compound; symmetry; theory; total magnetic moment per formula unit [μB]
TiWSn2; P4/n, no. 85; r²SCAN; 0.00
silicon ditelluride; C222, no. 21; rev-vdW-DF2; 0.00